First-principles data

r2SCAN predicts that trigonal CsDyS2O8 [P-3] (remark: 4f levels left out) has an E above hull of 0.0 meV atom⁻¹ and a ρ of 3.78 g/cm3.
r2SCAN+rVV10 gives F-43m SiGe(110) on F-43m GaSb(110) a W_sep of 1.34 J m⁻² and a shortest interfacial contact distance of 2.41 Å.
r2SCAN+rVV10 gives trigonal sodium calcium holmium bromide (NaCaHoBr6) [P-31c] a ΔE(VB1–VB2) of 0.05 eV.
r2SCAN predicts that LaPN2 [C2/c] (at 600 K) has an intragranular κ_lat along the a axis (grain size 100 nm) of 2.0 W/(m K), an intragranular κ_lat along the b axis (grain size 100 nm) of 1.6 W/(m K) and a lattice contribution to the thermal conductivity along c within one grain of size 100 nm of 2.1 W/(m K).
r2SCAN+U+rVV10 gives VS2F5 [P1] a V 3d partial density of states at the Fermi level per eV per V atom of 2.14, a S 3p partial density of states at the Fermi level per eV per S atom of 0.23 and a F 2p partial density of states at the Fermi level per eV per F atom of 0.11.
r2SCAN gives tetragonal WMgSr2O6 an rms deviation of oxygen atoms from their equilibrium positions along one axis at 0 K of 5.9 pm, an rms deviation of oxygen atoms from their equilibrium positions along one axis at 300 K of 9.1 pm, an rms deviation of magnesium atoms from their equilibrium positions along one axis at 0 K of 4.7 pm, an rms deviation of magnesium atoms from their equilibrium positions along one axis at 300 K of 6.5 pm, an rms deviation of strontium atoms from their equilibrium positions along one axis at 0 K of 4.1 pm and an rms deviation of strontium atoms from their equilibrium positions along one axis at 300 K of 8.4 pm.
r2SCAN gives Ta2AlC [R3m] a V/N of 14 Å^3/atom.
r2SCAN+rVV10 gives rhombohedral lanthanum bismuth antimonide (La2BiSb) [R-3m] a color coordinate L* of 67, a color coordinate a* of -1, a CIELAB b* of -2 and a C* of 2.
r2SCAN predicts that rhombohedral gallium rhodium fluoride (GaRhF6) [R-3] has a mean Bader basin volume V_Bader of Ga of 6.4 Å3, a mean Bader basin volume V_Bader of Rh of 11.7 Å3 and a mean Bader basin volume V_Bader of F of 12.4 Å3.
r2SCAN gives orthorhombic Sr-Ag compound SrAg [Pnma] a visible transmittance T_vis at a film thickness of 10 nm of 46 %, an energy width ΔE of the hyperbolic window of 0.00 eV and an interband ε2 averaged over 800–2500 nm of 32.
r2SCAN+rVV10 gives ZnBeTe2 [P-4m2] (remark: without LO-TO splitting) a highest-frequency Γ mode without LO–TO splitting of 469 1/cm.
r2SCAN+rVV10 gives a cadmium germanium arsenide (110)/silver gallium selenide (110) junction, fit 3 a W_sep of 0.63 J m⁻², a shortest interfacial contact distance of 2.40 Å and an interface dipole Δ of -0.17 eV.